Computed values

Q: What does r²SCAN give for Zr2Nb2MoC5 in R-3m?
A: The unit-cell volume (hexagonal axes) is 352.0 Å³ and the number of atoms in the cell is 30.